Calculations on C24H26N4S2 in P-1 with r²SCAN+rVV10 shifted to the HSE06 gap yield a calculated excess of the optical onset over the energy gap of 0.23 eV, a lowest photon energy with direct absorption coefficient α_dir ≥ 10 μm⁻¹ of 2.84 eV and an α_dir(589 nm) of 0.00 per μm. With rVV10, we obtain for C6H6S6 in P2_1/c (+2.4% uniaxial strain along [010]) a calculated energy band gap of 2.13 eV. With PBEsol, we obtain for the (100) face of YRh2GaSi in P4/nmm (8.1 Å film) a surface energy σ of 1.71 J/m². Calculations on the (100) face of Lu3Os2Ga9 in Immm with r2SCAN yield an electron work function of 4.38 eV. Calculations on ZrCl3 (zirconium(III) chloride) in C2/m (at 300 K) with r²SCAN+rVV10 yield a median group velocity v_g of the heat carriers in the most thermally resistive direction of 1.2 km s⁻¹ and a median τ_ph (heat carriers, lowest-κ direction) of 10 ps. Calculations on Li2TlAlSe4 in I-4 (-3% biaxial strain in the (001) plane, other dimensions held) with PBEsol yield a ΔE vs. the undeformed cell of 10.59 meV per atom and a mean in-plane stress (negative in compression) of -2.446 GPa. With r²SCAN+rVV10, we obtain for amorphous Sb32Ag5Se63 (remark: a learned potential made the glass; this method failed its lab check; its conductivities tend to be low) a thermal conductivity (Allen-Feldman, 100 K) of 0.158 W/mK, a thermal conductivity (Allen-Feldman, 150 K) of 0.168 W/mK, a thermal conductivity (Allen-Feldman, 200 K) of 0.171 W/mK, a thermal conductivity (Allen-Feldman, 250 K) of 0.173 W/mK, a thermal conductivity (Allen-Feldman, 400 K) of 0.175 W/mK and a thermal conductivity (Allen-Feldman, 500 K) of 0.176 W/mK. Calculations on the (110) surface of Ti3CuZn2 in P4/mmm (3.9 Å film) with N12 yield a calculated energy band gap of 0.00 eV. With r²SCAN shifted to the HSE06 gap, we obtain for RaRhF6 in R-3m a n_o(589 nm) of 1.80 and a n_c(589 nm) of 1.81. With r2SCAN, we obtain for Zr2MnIn in Pmma a logarithmic derivative of the magnetic moment with respect to volume of 0.78 and a bulk modulus under hydrostatic loading of 93.8 GPa. With r²SCAN+U, we obtain for Li2GeMo3O8 in P6_3mc a nearest-neighbour Li–O distance of 1.82 Å, a nearest-neighbour Ge–O distance of 1.89 Å and a nearest-neighbour Mo–O distance of 2.00 Å. With HSE06 + spin-orbit coupling, we obtain for α-NaFeO2-type KBiSe2 an intrinsic Seebeck coefficient along the a axis at 900 K of -409 μV K⁻¹ and a Seebeck tensor component S_cc at 900 K without doping of -376 μV K⁻¹. With r²SCAN+rVV10, we obtain for GdI2 (gadolinium(II) iodide) in R3m a site-projected magnetic moment of Gd of 7.41 Bohr magnetons. With r2SCAN, we obtain for C6H7NO3 in P2_1/m a m_e* of 2.95 m₀. With r2SCAN, we obtain for Fe2NiIr in Cmmm a max. atomic-sphere spin moment m_s of 3.16 Bohr magnetons and an energy difference E_non-AM − E_AM between the most stable non-altermagnetic and altermagnetic orders of -240 meV per magnetic atom. With r2SCAN, we obtain for Pt2Sc2O7 in Fd-3m a Fröhlich coupling constant α for electrons of 1.61, a conduction-band polaron binding energy of 84 meV, a polaron-renormalized electron effective mass of 1.5 m₀, a hole Fröhlich coupling constant of 2.01, an E_bind of the hole polaron of 106 meV and an effective mass of the hole polaron of 2.5 m₀. Calculations on Sc3P2Se in Immm (on the lattice of Sc3As2Se) with HSE06 yield a lowest zone-center optical phonon frequency (negative if imaginary) of 126.4 cm-1. With r2SCAN, we obtain for Ba2Mg15Ag2 in R-3m a Ba 5d PDOS at E_F (states/eV/Ba atom) of 1.31 and an Ag 4d PDOS at E_F (states/eV/Ag atom) of 0.028. Calculations on Mg4La4N4SO3 in Cm with HSE06 yield a calculated direct band gap of 1.949 eV. With rVV10, we obtain for ordered MgCl1.5Br0.5 in Pmm2 a m_e* of 0.36 m₀. With r2SCAN, we obtain for K2Li(SCN)3 in Pna21 a dE_g/dP of -75.4 meV/GPa, a calculated volumetric deformation potential of the energy gap of 1.29 eV, a calculated direct-gap volume deformation potential a_V of 1.18 eV and a bulk modulus under hydrostatic loading of 17.1 GPa. With PBEsol, we obtain for a neutral N vacancy (next to 5 Hf and 1 Ti) in Hf3TiN4 in Cmmm (32-atom cell, from the pure elements) (remark: doubtful) a ΔE_f of 3.45 eV. With r2SCAN, we obtain for SrMg2In2 in I4/mmm an absolute value of eQV_zz/h at the magnesium nucleus of 2.13 MHz, a maximum magnesium nuclear quadrupole resonance (NQR) frequency of 0.640 MHz, an EFG tensor eigenvalue V_zz for In of -2.28 ×10²¹ V/m², an asymmetry parameter η of the In EFG tensor of 0.00, an absolute value of eQV_zz/h at the indium nucleus of 42.5 MHz and a maximum indium nuclear quadrupole resonance (NQR) frequency of 7.08 MHz. With r2SCAN, we obtain for Li3Pt2P in I4_1/amd a N(E_F) of 0.22 per eV per atom. With r2SCAN, we obtain for the point defect V_{Ba}^0 in BaNb(PO4)2 in C2/m (Ba-rich) an unrelaxed defect formation energy of 7.23 eV and a ΔM_net of 0.0 Bohr magnetons. With r2SCAN, we obtain for Fe3NiP2 in Pmm2 a calculated energy band gap of 0.00 eV. Calculations on CaSnSeS in Pmm2 with HSE06 + spin-orbit coupling yield a Seebeck tensor component S_cc at room temperature without doping of -59 μV K⁻¹, a Seebeck tensor component S_cc at 600 K without doping of -32 μV K⁻¹ and a Seebeck tensor component S_cc at 900 K without doping of -37 μV K⁻¹. Calculations on SrSiN2 in P21/c with diffusion Monte Carlo on cohesion (with LDA's fixed nodes, against r²SCAN+rVV10) yield a ΔE_coh (DMC − DFT) of -0.16 eV/atom. Calculations on RbAlO2 (rubidium aluminate) in Fd-3m with r2SCAN yield a calculated E_g^dir of 4.26 eV. With r2SCAN, we obtain for La2Ir4InSi3 in P-4m2 a lanthanum 5d occupation number per atom of 2.1, a lanthanum 5d band centre (filled states only, Fermi level at zero) of -3.00 eV, a lanthanum 4f occupation number per atom of 0.2, a lanthanum 4f band centre (filled states only, Fermi level at zero) of -2.09 eV, an iridium 5d occupation number per atom of 8.1 and an iridium 5d band centre (filled states only, Fermi level at zero) of -3.08 eV. Calculations on ordered Zn2S0.5Se0.5Po in I-42m with HSE06 yield a calculated direct band gap of 0.965 eV. Calculations on Zr3O4NF in Amm2 with r2SCAN yield a ρ of 6.57 g/cm³, a formation energy with respect to competing phases of 198 meV per atom and an E_coh of 7.03 eV/atom.